Calculated properties

HfSn2SSe5 (Cm) was studied in PET-OMat-S+D3(BJ) (machine-learned potential), where its conventional cell volume (18 atoms) equals 449.3 Å³.
Within r2SCAN, Pd6CuAuIn2 (P-1) is found to have a conventional cell volume of 315.3 Å³, a number of atoms in the cell of 20 and a volume per atom of 15.77 Å³.
La2HfO4 (Pbam) was studied in r2SCAN+rVV10, where its conventional cell volume equals 207.3 Å³ and its number of formula units Z equals 2.
Within MACE-MPA-0 (machine-learned potential), the hafnium zirconium vanadium nitride Hf2ZrVN4 (Pmmm, #47) is found to have a conventional cell volume of 89.85 Å³ and a number of atoms in the cell of 8.
the rubidium scandium oxide RbScO2 (P4/nmm, #129) was studied in LAK, where its conventional cell volume (Z = 2) equals 143.5 Å³.
Within r2SCAN+D3(BJ)+SOC, GaIn3AlN5 (Imm2) is found to have a conventional cell volume of 268.5 Å³ and a number of formula units Z of 2.
H8N2ClF (F-43m, #216) was studied in MS2, where its conventional cell volume (48 atoms) equals 378.1 Å³.
the rubidium tin iridium oxide Rb2SnIrO6 (Fm-3m, #225) was studied in HSE06, where its conventional cell volume equals 515.6 Å³, its number of atoms in the cell equals 40 and its volume per atom equals 12.89 Å³.
ordered CsIn0.5Al0.5Cl3 (Fm-3m, #225) was studied in PBEsol, where its conventional cell volume equals 1190 Å³ and its number of atoms in the cell equals 40.
Within r2SCAN, Ca4Pt3Au (P4/mmm) is found to have a conventional cell volume (Z = 1) of 172.0 Å³.
Within r2SCAN, CaSbAsO6 (P312, #149) is found to have a conventional cell volume of 111.9 Å³, a number of atoms in the cell of 9 and a volume per atom of 12.44 Å³.
Within r2SCAN+rVV10, the cesium calcium bromide Cs2CaBr4 (I4/mmm, #139) is found to have a conventional cell volume of 563.9 Å³ and a number of atoms in the cell of 14.
Within r2SCAN, the strontium platinum indium antimonide Sr2Pt4InSb3 (P-4m2, #115) is found to have a conventional cell volume of 231.4 Å³ and a number of atoms in the cell of 10.
Within r2SCAN, the sodium lithium zinc sulfide NaLiZnS2 (P3m1, #156) is found to have a conventional cell volume of 90.95 Å³, a number of formula units Z of 1 and a volume per atom of 18.19 Å³.
Within r2SCAN, sphalerite-type CdTe is found to have a conventional cell volume of 279.6 Å³ and a number of formula units Z of 4.
Within PBEsol, the tin indium selenide SnIn2Se4 (I-4m2, #119) is found to have a conventional cell volume of 358.7 Å³, a number of atoms in the cell of 14 and a volume per atom of 25.62 Å³.
Within HSEsol, the samarium nickel phosphide SmNi2P2 (Fmmm, #69) is found to have a conventional cell volume (Z = 4) of 277.3 Å³ and a volume per atom of 13.87 Å³.
Within PBEsol, Sr2Ag2MnO2Se2 (I4/mmm) is found to have a conventional cell volume (Z = 2) of 319.1 Å³.
the magnesium hafnium titanium oxide Mg2HfTiO6 (R3, #146) was studied in MACE-MPA-0 (machine-learned potential), where its conventional cell volume (hexagonal axes) equals 336.4 Å³ and its number of formula units Z equals 3.
TiZnGa intermetallic (P6_3/mmc, #194) was studied in PBEsol, where its conventional cell volume equals 88.84 Å³, its number of formula units Z equals 2 and its volume per atom equals 14.81 Å³.
Within SG4, LaSn intermetallic (Cmcm, #63) is found to have a conventional cell volume of 247.0 Å³, a number of atoms in the cell of 8 and a volume per atom of 30.88 Å³.
Within PBEsol, the iron manganese telluride FeMn2Te4 (C2/m, #12) is found to have a conventional cell volume of 290.6 Å³, a number of atoms in the cell of 14 and a volume per atom of 20.76 Å³.
InGa2Al2Sb5 (C2) was studied in r2SCAN, where its conventional cell volume (20 atoms) equals 604.8 Å³.
Sr2LuPO6 (Fm-3m) was studied in PBEsol, where its conventional cell volume (Z = 4) equals 465.2 Å³ and its volume per atom equals 11.63 Å³.